Task: estimate the HSE06 with spin–orbit coupling result for conduction-band electrons in Ba₆Mg₇F₂₆ (Immm).
Answer: absolute Seebeck coefficient S(T = 300 K) at doping level N = 1e+18 cm⁻³ -405 uV/K, absolute Seebeck coefficient S(T = 300 K) at doping level N = 1e+19 cm⁻³ -214 uV/K and absolute Seebeck coefficient S(T = 300 K) at doping level N = 1e+20 cm⁻³ -69 uV/K

Q: What does r2SCAN with spin–orbit coupling give for conduction-band electrons in antiperovskite Sm₃TlC (remark: The undoped crystal's own electrons and holes change the coefficient by 10 μV/K or more up to 10²⁰ per cm³ at 300 K, up to 10²¹ at 600 K and up to 10²¹ at 900 K, and the second set's often at heavier doping and lower temperature too. Those values, of which some even have their sign reversed, hang on the overlap, and on giving electrons and holes the same relaxation time. r2SCAN can close a real gap. In the DFT code and without spin-orbit coupling, HSE06 gives these bands no gap)?
A: The absolute Seebeck coefficient S(T = 300 K) at doping level N = 1e+18 cm⁻³ is 18 uV/K, the absolute Seebeck coefficient S(T = 300 K) at doping level N = 1e+19 cm⁻³ is 17 uV/K, the absolute Seebeck coefficient S(T = 300 K) at doping level N = 1e+20 cm⁻³ is 4 uV/K and the absolute Seebeck coefficient S(T = 300 K) at doping level N = 1e+21 cm⁻³ is -52 uV/K.

Task: estimate the r2SCAN with spin–orbit coupling result for holes in TiFeCoGa (F-43m) (remark: The undoped crystal's own electrons and holes change the coefficient by 10 μV/K or more up to 10¹⁹ per cm³ at 300 K, up to 10²⁰ at 600 K and up to 10²⁰ at 900 K, and the second set's often at heavier doping and lower temperature too. Those values hang on the gap, and on giving electrons and holes the same relaxation time. HSE06 gives these bands a gap of 1.01 eV).
Answer: absolute Seebeck coefficient S(T = 300 K) at doping level N = 1e+18 cm⁻³ 46 uV/K, absolute Seebeck coefficient S(T = 300 K) at doping level N = 1e+19 cm⁻³ 97 uV/K, absolute Seebeck coefficient S(T = 300 K) at doping level N = 1e+20 cm⁻³ 99 uV/K and absolute Seebeck coefficient S(T = 300 K) at doping level N = 1e+21 cm⁻³ 25 uV/K

Q: What does HSE06 with spin–orbit coupling give for p-type transport in Bi₃ScSe₆ (P2₁/m)?
A: The absolute Seebeck coefficient S(T = 300 K) at doping level N = 1e+18 cm⁻³ is 482 uV/K, the absolute Seebeck coefficient S(T = 300 K) at doping level N = 1e+19 cm⁻³ is 287 uV/K, the absolute Seebeck coefficient S(T = 300 K) at doping level N = 1e+20 cm⁻³ is 110 uV/K and the absolute Seebeck coefficient S(T = 300 K) at doping level N = 1e+21 cm⁻³ is 34 uV/K.

Task: estimate the r2SCAN with spin–orbit coupling result for p-type transport in PrPdP (P6₃/mmc) (remark: The undoped crystal's own electrons and holes change the coefficient by 10 μV/K or more up to 10²¹ per cm³ at 300 K, up to 10²¹ at 600 K and up to 10²¹ at 900 K, and the second set's often at heavier doping and lower temperature too. Those values, of which some even have their sign reversed, hang on the overlap, and on giving electrons and holes the same relaxation time. r2SCAN can close a real gap. In the DFT code and without spin-orbit coupling, HSE06 gives these bands no gap).
Answer: absolute Seebeck coefficient S(T = 300 K) at doping level N = 1e+18 cm⁻³ -4 uV/K, absolute Seebeck coefficient S(T = 300 K) at doping level N = 1e+19 cm⁻³ -4 uV/K, absolute Seebeck coefficient S(T = 300 K) at doping level N = 1e+20 cm⁻³ -4 uV/K and absolute Seebeck coefficient S(T = 300 K) at doping level N = 1e+21 cm⁻³ -4 uV/K

Q: What does r2SCAN with spin–orbit coupling give for holes in chalcopyrite BeSiN2 (I-42d)?
A: The absolute Seebeck coefficient S(T = 300 K) at doping level N = 1e+18 cm⁻³ is 713 uV/K, the absolute Seebeck coefficient S(T = 300 K) at doping level N = 1e+19 cm⁻³ is 515 uV/K, the absolute Seebeck coefficient S(T = 300 K) at doping level N = 1e+20 cm⁻³ is 318 uV/K and the absolute Seebeck coefficient S(T = 300 K) at doping level N = 1e+21 cm⁻³ is 135 uV/K.

Task: estimate the HSE06 with spin–orbit coupling result for electrons in BaCuSF (P4/nmm).
Answer: absolute Seebeck coefficient S(T = 300 K) at doping level N = 1e+18 cm⁻³ -429 uV/K, absolute Seebeck coefficient S(T = 300 K) at doping level N = 1e+19 cm⁻³ -236 uV/K and absolute Seebeck coefficient S(T = 300 K) at doping level N = 1e+20 cm⁻³ -81 uV/K

Task: estimate the r2SCAN with spin–orbit coupling result for conduction-band electrons in lithium tantalate (LiTaO₃) (Pnma).
Answer: absolute Seebeck coefficient S(T = 300 K) at doping level N = 1e+18 cm⁻³ -509 uV/K, absolute Seebeck coefficient S(T = 300 K) at doping level N = 1e+19 cm⁻³ -313 uV/K, absolute Seebeck coefficient S(T = 300 K) at doping level N = 1e+20 cm⁻³ -136 uV/K and absolute Seebeck coefficient S(T = 300 K) at doping level N = 1e+21 cm⁻³ -37 uV/K

Q: What does HSE06 with spin–orbit coupling give for conduction-band electrons in ordered Cd₀.₈Zn₀.₂O (R3m)?
A: The absolute Seebeck coefficient S(T = 300 K) at doping level N = 1e+18 cm⁻³ is -271 uV/K, the absolute Seebeck coefficient S(T = 300 K) at doping level N = 1e+19 cm⁻³ is -106 uV/K and the absolute Seebeck coefficient S(T = 300 K) at doping level N = 1e+20 cm⁻³ is -30 uV/K.

Q: What does r2SCAN with spin–orbit coupling give for conduction-band electrons in AgTaTeO₆ (P-31c) (remark: The undoped crystal's own electrons and holes change the coefficient by 10 μV/K or more up to 10¹⁸ per cm³ at 900 K, and the second set's often at heavier doping and lower temperature too. Those values hang on the gap, and on giving electrons and holes the same relaxation time. r2SCAN usually makes a gap too narrow. HSE06 gives these bands a gap of 2.26 eV)?
A: The absolute Seebeck coefficient S(T = 300 K) at doping level N = 1e+18 cm⁻³ is -534 uV/K, the absolute Seebeck coefficient S(T = 300 K) at doping level N = 1e+19 cm⁻³ is -339 uV/K, the absolute Seebeck coefficient S(T = 300 K) at doping level N = 1e+20 cm⁻³ is -158 uV/K and the absolute Seebeck coefficient S(T = 300 K) at doping level N = 1e+21 cm⁻³ is -26 uV/K.

Q: What does HSE06 with spin–orbit coupling give for holes in CdInSbS (R3m)?
A: The absolute Seebeck coefficient S(T = 300 K) at doping level N = 1e+18 cm⁻³ is 143 uV/K, the absolute Seebeck coefficient S(T = 300 K) at doping level N = 1e+19 cm⁻³ is 161 uV/K and the absolute Seebeck coefficient S(T = 300 K) at doping level N = 1e+20 cm⁻³ is 49 uV/K.

Q: What does HSE06 with spin–orbit coupling give for conduction-band electrons in disodium cyanamide (Na₂CN₂) (C2/m)?
A: The absolute Seebeck coefficient S(T = 300 K) at doping level N = 1e+18 cm⁻³ is -448 uV/K, the absolute Seebeck coefficient S(T = 300 K) at doping level N = 1e+19 cm⁻³ is -254 uV/K, the absolute Seebeck coefficient S(T = 300 K) at doping level N = 1e+20 cm⁻³ is -93 uV/K and the absolute Seebeck coefficient S(T = 300 K) at doping level N = 1e+21 cm⁻³ is -22 uV/K.

Task: estimate the r2SCAN with spin–orbit coupling result for conduction-band electrons in Na₃BiO(OH)₄·2H₂O (P-1).
Answer: absolute Seebeck coefficient S(T = 300 K) at doping level N = 1e+18 cm⁻³ -635 uV/K, absolute Seebeck coefficient S(T = 300 K) at doping level N = 1e+19 cm⁻³ -436 uV/K, absolute Seebeck coefficient S(T = 300 K) at doping level N = 1e+20 cm⁻³ -239 uV/K and absolute Seebeck coefficient S(T = 300 K) at doping level N = 1e+21 cm⁻³ -57 uV/K

Task: estimate the r2SCAN with spin–orbit coupling result for conduction-band electrons in CdAlSbSe (R3m) (remark: The undoped crystal's own electrons and holes change the coefficient by 10 μV/K or more up to 10¹⁸ per cm³ at 900 K, and the second set's often at heavier doping and lower temperature too. Those values hang on the gap, and on giving electrons and holes the same relaxation time. r2SCAN usually makes a gap too narrow. HSE06 gives these bands a gap of 1.06 eV).
Answer: absolute Seebeck coefficient S(T = 300 K) at doping level N = 1e+18 cm⁻³ -237 uV/K, absolute Seebeck coefficient S(T = 300 K) at doping level N = 1e+19 cm⁻³ -86 uV/K and absolute Seebeck coefficient S(T = 300 K) at doping level N = 1e+20 cm⁻³ -25 uV/K

Q: What does HSE06 with spin–orbit coupling give for conduction-band electrons in TaS₅ (P2₁/m)?
A: The absolute Seebeck coefficient S(T = 300 K) at doping level N = 1e+18 cm⁻³ is -7 uV/K and the absolute Seebeck coefficient S(T = 300 K) at doping level N = 1e+19 cm⁻³ is -7 uV/K.

Task: estimate the HSE06 with spin–orbit coupling result for p-type transport in ordered Cd₀.₅Zn₀.₅Te (Cm).
Answer: absolute Seebeck coefficient S(T = 300 K) at doping level N = 1e+18 cm⁻³ 432 uV/K, absolute Seebeck coefficient S(T = 300 K) at doping level N = 1e+19 cm⁻³ 249 uV/K, absolute Seebeck coefficient S(T = 300 K) at doping level N = 1e+20 cm⁻³ 104 uV/K and absolute Seebeck coefficient S(T = 300 K) at doping level N = 1e+21 cm⁻³ 29 uV/K

Q: What does r2SCAN with spin–orbit coupling give for p-type transport in cesium dichloroiodide (CsICl₂) (R-3m)?
A: The absolute Seebeck coefficient S(T = 300 K) at doping level N = 1e+18 cm⁻³ is 685 uV/K, the absolute Seebeck coefficient S(T = 300 K) at doping level N = 1e+19 cm⁻³ is 488 uV/K, the absolute Seebeck coefficient S(T = 300 K) at doping level N = 1e+20 cm⁻³ is 296 uV/K and the absolute Seebeck coefficient S(T = 300 K) at doping level N = 1e+21 cm⁻³ is 124 uV/K.

Q: What does r2SCAN with spin–orbit coupling give for electrons in Cs2Pt3Se4 (Fmmm)?
A: The absolute Seebeck coefficient S(T = 300 K) at doping level N = 1e+18 cm⁻³ is -639 uV/K, the absolute Seebeck coefficient S(T = 300 K) at doping level N = 1e+19 cm⁻³ is -442 uV/K, the absolute Seebeck coefficient S(T = 300 K) at doping level N = 1e+20 cm⁻³ is -252 uV/K and the absolute Seebeck coefficient S(T = 300 K) at doping level N = 1e+21 cm⁻³ is -88 uV/K.

Q: What does r2SCAN with spin–orbit coupling give for conduction-band electrons in lanthanum oxide (La₂O₃) (R-3c)?
A: The absolute Seebeck coefficient S(T = 300 K) at doping level N = 1e+18 cm⁻³ is -439 uV/K, the absolute Seebeck coefficient S(T = 300 K) at doping level N = 1e+19 cm⁻³ is -246 uV/K, the absolute Seebeck coefficient S(T = 300 K) at doping level N = 1e+20 cm⁻³ is -89 uV/K and the absolute Seebeck coefficient S(T = 300 K) at doping level N = 1e+21 cm⁻³ is -48 uV/K.

Task: estimate the r2SCAN with spin–orbit coupling result for conduction-band electrons in sodium thiocyanate (NaSCN) (Pnma).
Answer: absolute Seebeck coefficient S(T = 300 K) at doping level N = 1e+18 cm⁻³ -652 uV/K, absolute Seebeck coefficient S(T = 300 K) at doping level N = 1e+19 cm⁻³ -455 uV/K, absolute Seebeck coefficient S(T = 300 K) at doping level N = 1e+20 cm⁻³ -263 uV/K and absolute Seebeck coefficient S(T = 300 K) at doping level N = 1e+21 cm⁻³ -104 uV/K

Q: What does r2SCAN with spin–orbit coupling give for p-type transport in BaInGeF (P4/nmm) (remark: The undoped crystal's own electrons and holes change the coefficient by 10 μV/K or more up to 10²⁰ per cm³ at 300 K, up to 10²¹ at 600 K and up to 10²¹ at 900 K, and the second set's often at heavier doping and lower temperature too. Those values, of which some even have their sign reversed, hang on the overlap, and on giving electrons and holes the same relaxation time. r2SCAN can close a real gap. HSE06 gives these bands no gap)?
A: The absolute Seebeck coefficient S(T = 300 K) at doping level N = 1e+20 cm⁻³ is 2 uV/K and the absolute Seebeck coefficient S(T = 300 K) at doping level N = 1e+21 cm⁻³ is 20 uV/K.

Task: estimate the r2SCAN with spin–orbit coupling result for conduction-band electrons in AgCuIn₂S₄ (I-42m) (remark: The undoped crystal's own electrons and holes change the coefficient by 10 μV/K or more up to 10¹⁸ per cm³ at 600 K and up to 10¹⁹ at 900 K, and the second set's often at heavier doping and lower temperature too. Those values hang on the gap, and on giving electrons and holes the same relaxation time. r2SCAN usually makes a gap too narrow. HSE06 gives these bands a gap of 1.09 eV).
Answer: absolute Seebeck coefficient S(T = 300 K) at doping level N = 1e+18 cm⁻³ -200 uV/K, absolute Seebeck coefficient S(T = 300 K) at doping level N = 1e+19 cm⁻³ -72 uV/K and absolute Seebeck coefficient S(T = 300 K) at doping level N = 1e+20 cm⁻³ -26 uV/K

Task: estimate the r2SCAN with spin–orbit coupling result for p-type transport in ordered Ga₀.₂₅Al₀.₇₅As (P-43m).
Answer: absolute Seebeck coefficient S(T = 300 K) at doping level N = 1e+18 cm⁻³ 487 uV/K, absolute Seebeck coefficient S(T = 300 K) at doping level N = 1e+19 cm⁻³ 293 uV/K, absolute Seebeck coefficient S(T = 300 K) at doping level N = 1e+20 cm⁻³ 131 uV/K and absolute Seebeck coefficient S(T = 300 K) at doping level N = 1e+21 cm⁻³ 48 uV/K

Q: What does HSE06 with spin–orbit coupling give for conduction-band electrons in Ba₂InGaS₅ (Cmc2₁)?
A: The absolute Seebeck coefficient S(T = 300 K) at doping level N = 1e+18 cm⁻³ is -514 uV/K, the absolute Seebeck coefficient S(T = 300 K) at doping level N = 1e+19 cm⁻³ is -317 uV/K, the absolute Seebeck coefficient S(T = 300 K) at doping level N = 1e+20 cm⁻³ is -130 uV/K and the absolute Seebeck coefficient S(T = 300 K) at doping level N = 1e+21 cm⁻³ is -24 uV/K.

Q: What does r2SCAN with spin–orbit coupling give for holes in BaAl2Si2 (I4/mmm) (remark: The undoped crystal's own electrons and holes change the coefficient by 10 μV/K or more up to 10²¹ per cm³ at 300 K, up to 10²¹ at 600 K and up to 10²¹ at 900 K, and the second set's often at heavier doping and lower temperature too. Those values hang on the overlap, and on giving electrons and holes the same relaxation time. r2SCAN can close a real gap. HSE06 gives these bands no gap)?
A: The absolute Seebeck coefficient S(T = 300 K) at doping level N = 1e+18 cm⁻³ is 2 uV/K, the absolute Seebeck coefficient S(T = 300 K) at doping level N = 1e+19 cm⁻³ is 2 uV/K, the absolute Seebeck coefficient S(T = 300 K) at doping level N = 1e+20 cm⁻³ is 2 uV/K and the absolute Seebeck coefficient S(T = 300 K) at doping level N = 1e+21 cm⁻³ is 0 uV/K.

Q: What does r2SCAN with spin–orbit coupling give for p-type transport in CaYBiSe₄ (P2/m)?
A: The absolute Seebeck coefficient S(T = 300 K) at doping level N = 1e+18 cm⁻³ is 463 uV/K, the absolute Seebeck coefficient S(T = 300 K) at doping level N = 1e+19 cm⁻³ is 280 uV/K, the absolute Seebeck coefficient S(T = 300 K) at doping level N = 1e+20 cm⁻³ is 173 uV/K and the absolute Seebeck coefficient S(T = 300 K) at doping level N = 1e+21 cm⁻³ is 83 uV/K.

Task: estimate the HSE06 with spin–orbit coupling result for conduction-band electrons in Cs₂AgTaS₄ (Fddd).
Answer: absolute Seebeck coefficient S(T = 300 K) at doping level N = 1e+18 cm⁻³ -607 uV/K, absolute Seebeck coefficient S(T = 300 K) at doping level N = 1e+19 cm⁻³ -410 uV/K, absolute Seebeck coefficient S(T = 300 K) at doping level N = 1e+20 cm⁻³ -224 uV/K and absolute Seebeck coefficient S(T = 300 K) at doping level N = 1e+21 cm⁻³ -76 uV/K

Task: estimate the HSE06 with spin–orbit coupling result for conduction-band electrons in rubidium aluminate (RbAlO₂) (Fd-3m).
Answer: absolute Seebeck coefficient S(T = 300 K) at doping level N = 1e+18 cm⁻³ -373 uV/K, absolute Seebeck coefficient S(T = 300 K) at doping level N = 1e+19 cm⁻³ -185 uV/K and absolute Seebeck coefficient S(T = 300 K) at doping level N = 1e+20 cm⁻³ -54 uV/K

Task: estimate the r2SCAN with spin–orbit coupling result for p-type transport in zirconium diselenide (ZrSe₂) (P6₃mc) (remark: The undoped crystal's own electrons and holes change the coefficient by 10 μV/K or more up to 10¹⁸ per cm³ at 600 K and up to 10¹⁹ at 900 K, and the second set's often at heavier doping and lower temperature too. Those values hang on the gap, and on giving electrons and holes the same relaxation time. r2SCAN usually makes a gap too narrow. HSE06 gives these bands a gap of 0.92 eV).
Answer: absolute Seebeck coefficient S(T = 300 K) at doping level N = 1e+18 cm⁻³ 468 uV/K, absolute Seebeck coefficient S(T = 300 K) at doping level N = 1e+19 cm⁻³ 278 uV/K, absolute Seebeck coefficient S(T = 300 K) at doping level N = 1e+20 cm⁻³ 124 uV/K and absolute Seebeck coefficient S(T = 300 K) at doping level N = 1e+21 cm⁻³ 30 uV/K

Task: estimate the r2SCAN with spin–orbit coupling result for holes in K2AgP (Cmcm) (remark: The undoped crystal's own electrons and holes change the coefficient by 10 μV/K or more up to 10¹⁸ per cm³ at 900 K, and the second set's often at heavier doping and lower temperature too. Those values hang on the gap, and on giving electrons and holes the same relaxation time. r2SCAN usually makes a gap too narrow. HSE06 gives these bands a gap of 1.83 eV).
Answer: absolute Seebeck coefficient S(T = 300 K) at doping level N = 1e+18 cm⁻³ 677 uV/K, absolute Seebeck coefficient S(T = 300 K) at doping level N = 1e+19 cm⁻³ 480 uV/K, absolute Seebeck coefficient S(T = 300 K) at doping level N = 1e+20 cm⁻³ 292 uV/K and absolute Seebeck coefficient S(T = 300 K) at doping level N = 1e+21 cm⁻³ 133 uV/K

Q: What does HSE06 with spin–orbit coupling give for electrons in AgSnF5 (C2/c)?
A: The absolute Seebeck coefficient S(T = 300 K) at doping level N = 1e+18 cm⁻³ is -412 uV/K, the absolute Seebeck coefficient S(T = 300 K) at doping level N = 1e+19 cm⁻³ is -221 uV/K and the absolute Seebeck coefficient S(T = 300 K) at doping level N = 1e+20 cm⁻³ is -73 uV/K.

Task: estimate the HSE06 with spin–orbit coupling result for conduction-band electrons in Ge₂Sb₂S₅ (P-3m1).
Answer: absolute Seebeck coefficient S(T = 300 K) at doping level N = 1e+18 cm⁻³ -24 uV/K, absolute Seebeck coefficient S(T = 300 K) at doping level N = 1e+19 cm⁻³ -87 uV/K, absolute Seebeck coefficient S(T = 300 K) at doping level N = 1e+20 cm⁻³ -154 uV/K and absolute Seebeck coefficient S(T = 300 K) at doping level N = 1e+21 cm⁻³ -34 uV/K